Calculated properties

Task: estimate the r²SCAN+rVV10 result for C₃H₃F₃LiNO₃S in P2₁/c.
Answer: electron DOS effective mass 10 m_0, effective density of states at the conduction band edge at room temperature 8e+20 per cm³, energy of the next conduction band above the lowest one 0.00 eV, hole eff. mass 35 m_0, density of states effective mass of holes 16 m_0 and effective density of states in the valence band at room temperature 1.6e+21 per cm³

Q: What does r²SCAN give for Sr₇In₃O₂ in Cmmm (uniaxially strained by +2% along [100], zero transverse strain)?
A: The avg. NN distance rNN is 2.801 Å, the shortest bond length from In to its first coordination sphere is 3.398 Å and the d_max from In to its first coordination shell is 3.797 Å.

Task: estimate the r²SCAN result for kurgantaite (SrCaB₅O₉Cl·H₂O) (remark: signs depend on the cell's orientation).
Answer: SHG coefficient d22 -1.02 pm/V, SHG coefficient d33 0.94 pm/V, SHG coefficient d11 -0.86 pm/V, SHG coefficient d31 -0.72 pm/V, SHG coefficient d13 0.51 pm/V and SHG coefficient d12 0.49 pm/V

Q: What does r²SCAN give for Lu₂Co₂Pb in Cmmm?
A: The number of electrons in occupied 5d states per Lu atom is 2.2, the centroid of the occupied Lu 5d PDOS (EF = 0) is -2.40 eV, the number of electrons in occupied 4f states per Lu atom is 14, the centroid of the occupied Lu 4f PDOS (EF = 0) is -4.94 eV, the number of electrons in occupied 3d states per Co atom is 7.8 and the centroid of the occupied Co 3d PDOS (EF = 0) is -2.39 eV.

Task: estimate the r²SCAN result for MgFe₂P₂ in I4/mmm.
Answer: intraband plasma frequency 1.80 eV, Fermi-surface rms average of vF 2.81 ×10⁵ m/s, bulk resistivity × electron mean free path 46.5 ×10⁻¹⁶ Ω m², min. plasma freq. 1.76 eV, maximum plasma frequency 1.87 eV and best-axis ρλ 43.1 ×10⁻¹⁶ Ω m²

Q: What does r²SCAN give for YMgRu in P2₁/c?
A: The mean atomic volume is 22 Å³ per atom.

Task: estimate the r²SCAN result for B11 TiAu in P4/nmm (at a temperature of 600 K).
Answer: third- to second-order force ratio F3/F2 in percent at classical thermal displacements 21, four-phonon scattering as a percentage of all scattering of heat-carrying phonons 22 and percentage of lattice thermal conductivity from wave-like tunnelling 1

Task: estimate the r²SCAN result for Sr₃CaO₄ in Pm3̄m.
Answer: wavenumber ν̃ of the most intense IR line 263 cm⁻¹, integrated molar absorption coefficient of the strongest IR band 2264 km/mol, sum of IR intensities 5182 km/mol and highest longitudinal-optic (LO) polar mode frequency 494 cm⁻¹

Q: What does r²SCAN give for NaGdP2S6 in P-1?
A: The ⟨μ_spin(Gd)⟩ including induced moments is 7 Bohr magnetons.

Task: estimate the r²SCAN+rVV10 result for CuPt-ordered InSb₀.₅As₀.₅.
Answer: number of electrons in occupied 5s states per In atom 1.1, centroid of the occupied In 5s PDOS (EF = 0) -6.06 eV, number of electrons in occupied 5p states per In atom 1.8, number of electrons in occupied 5s states per Sb atom 1.4, centroid of the occupied Sb 5s PDOS (EF = 0) -9.35 eV and number of electrons in occupied 5p states per Sb atom 3.6

Q: What does r²SCAN+rVV10 shifted to the HSE06 gap give for C₇H₇ClCuN in P2₁/c?
A: The refractive index in the long-wavelength limit is 1.87, the electronic dielectric constant is 3.50, the index of refraction at 589 nm is 1.95, the double refraction at long wavelengths is 0.206, the birefringence value (Δn) at λ = 589 nm is 0.263 and the Abbe number is 13.

Q: What does r²SCAN give for spinel ZnGa2O4 in Fd-3m?
A: The stiffness matrix element C11 is 271 GPa, the stiffness matrix element C12 is 161 GPa and the stiffness matrix element C44 is 119 GPa.

Task: estimate the HSE06 result for an Al interstitial (Alᵢ) in ordered Ga₀.₅Al₀.₅N in Pmc2₁.
Answer: ε(+/0) − Ev 4.32 eV and Ec − ε(+/0) 0.06 eV

Q: What does r²SCAN+rVV10 give for melt-quenched amorphous Sb₄₅Ge₁₉S₃₆ (remark: a learned potential made the glass)?
A: The harmonic specific heat at 500 K is 0.304 J/g·K and the harmonic specific heat at 600 K is 0.306 J/g·K.

Q: What does r²SCAN + spin-orbit coupling give for NiCo₂O₆ in C2/m?
A: The magnetocrystalline anisotropy constant is 0.47 MJ/m³ and the magnetic anisotropy energy (MAE) is 0.13 meV per magnetic atom.

Q: What does r²SCAN give for Fe₃Co₂Pt₃ in Immm?
A: The saturation magnetization is 1.57 T and the spin polarization at EF is -63 %.

Q: What does r²SCAN give for K2LiAlH6 in Fm-3m (at 3 GPa)?
A: The lowest optical-branch frequency at the BZ center (negative for an imaginary mode) is 172.7 cm⁻¹, the mean high-frequency relative permittivity is 3.338, the polarization-averaged long-wavelength refractive index is 1.827 and the birefringence (ne − no) is 0.000.

Q: What does r²SCAN + spin-orbit coupling give for YCrC₂ in P6₃/mmc?
A: The orbital moment of Cr for c-axis magnetisation is -0.027 Bohr magnetons and the orbital moment μL of Cr for spins parallel to the a axis is -0.011 Bohr magnetons.

Q: What does r²SCAN give for Sc5Mg2 in I4/mmm?
A: The 3d-projected local density of states at the Fermi level per eV per scandium atom is 0.49.

Q: What does r²SCAN+rVV10 give for MoTeS in R3m?
A: The molybdenum phonon band centre is 218 cm⁻¹, the tellurium phonon band centre is 142 cm⁻¹ and the sulfur phonon band centre is 296 cm⁻¹.

Task: estimate the r²SCAN result for ordered FeGa₀.₅Al₀.₅ in I4/mmm.
Answer: principal component of the electric field gradient at the iron site -3.16 ×10²¹ V/m², asymmetry parameter of the electric field gradient at Fe 0.00, principal component of the electric field gradient at the gallium site 0.36 ×10²¹ V/m², asymmetry parameter of the electric field gradient at Ga 0.00, absolute value of eQV_zz/h at the gallium nucleus 1.49 MHz and highest Ga NQR frequency 0.747 MHz

Q: What does r²SCAN give for Sc₅NbN₆ in C2/m?
A: The colour parameter L* is 43, the CIE a* is -4, the CIE 1976 b* coordinate is -17 and the CIELAB chroma C* is 17.

Q: What does r²SCAN give for NaErW2O8 in I-4?
A: The electron DOS effective mass is 4.6 m_0, the effective density of states at the conduction band edge at room temperature is 2.5e+20 per cm³, the energy of the next conduction band above the lowest one is 0.46 eV, the hole eff. mass is 3.5 m_0, the density of states effective mass of holes is 7.6 m_0 and the effective density of states in the valence band at room temperature is 5.2e+20 per cm³.

Q: What does r²SCAN give for ordered Sn₀.₂₅Si₀.₇₅ in Imm2 (uniaxial strain ε = -1.6% along [001])?
A: The lowest optical-branch frequency at the BZ center (negative for an imaginary mode) is 51.01 cm⁻¹.